Simulation summary

formula; symmetry; system; theory; remark; result
tetragonal TmAgTe₂; -; -; PBEsol; -; "density of states within about 0.2 eV of the Fermi level 2.439 states/eV per atom; spin polarisation near the Fermi level -78.72 %; largest spin moment on one atom 1.459 μB"
tetragonal OsNbO₄; I4₁md; -; r2SCAN; -; volume 11 Å³ per atom
ilmenite-type LN; -; T = 300 K; r2SCAN; -; "lattice thermal conductivity within one 100 nm grain (a) 2.8 W/(m K); lattice thermal conductivity within one 100 nm grain (b) 2.8 W/(m K); lattice thermal conductivity within one 100 nm grain (c) 2.0 W/(m K)"
C10H14CuO4; P21/c; -; r2SCAN+rVV10; -; volume 9 Å³ per atom
orthorhombic TaWB (010); Cmcm; B-terminated, with Ta beneath; r2SCAN; -; outer atoms move out from slab middle (B) -0.21 Å
rhombohedral La₂Co₂Sn; R3̄m; -; HSE06; -; volume 29 Å³ per atom
orthorhombic AgAlSeS; I2₁2₁2₁; -; r2SCAN; signs depend on the cell's orientation; "Pockels coefficient (r41) 2.09 pm/V; Pockels coefficient (r63) 1.89 pm/V; Pockels coefficient (r52) 1.39 pm/V"
monoclinic PdSnSb; P2₁/c; -; r2SCAN; -; "absorption of a small sphere in water (400 to 700 nm) 10 μm²/μm³; absorption of a small sphere in water (700 to 1350 nm) 3.4 μm²/μm³"
monoclinic Ir₂Ga₅; C2/c; [010] axis strained uniaxially by -2%; HSE03; -; theoretical band gap 0.0 eV
orthorhombic La₃InSe₆; Cmc2₁; -; r2SCAN+rVV10; -; "electrons per atom (filled shells, La 5d) 1.7; electrons per atom (filled shells, La 4f) 0.2; band centre from the valence band top (filled shells, La 4f) -1.04 eV; electrons per atom (filled shells, In 5s) 1.0; band centre from the valence band top (filled shells, In 5s) -5.84 eV; electrons per atom (filled shells, In 5p) 1.6"
Ag18Bi5WSe18; P3; -; r2SCAN+rVV10; -; volume 23 Å³ per atom
tetragonal BaSr₅Zn₄; P4/mmm; -; r2SCAN; -; "shear modulus 14.4 GPa; Young's modulus 35.1 GPa; Poisson ratio 0.22; density 3.98 g/cm³; hydrostatic bulk modulus 20.5 GPa; universal anisotropy index 0.06"
CuAl₂(110)/cubic ZrO₂(111); -; -; r2SCAN+rVV10 with HSE06 band edges; this method failed a lab check: a barrier's change between two metals on one substrate; "electron barrier 0.549 eV; hole barrier 4.45 eV"
orthorhombic Eu₃InP₃; Pnma; -; r2SCAN+rVV10; -; "electrons per atom (filled shells, P 3p) 3.8; band centre from the Fermi level (filled shells, P 3p) -2.93 eV"
Nd(IO3)3; P21/c; Zr on Nd's site, in equilibrium with the phases into which the crystal would decompose; r2SCAN with HSE06 band edges; -; "formation energy with Fermi level at valence band top (charge +1) -0.41 eV; formation energy with Fermi level at valence band top (charge 0) 3.14 eV; formation energy with Fermi level at valence band top (charge -1) 5.96 eV"
Mg2Ni5ZnB2; P4/mbm; -; r2SCAN; -; "absorption of a small sphere in water (400 to 700 nm) 24 μm²/μm³; absorption of a small sphere in water (700 to 1350 nm) 5.2 μm²/μm³"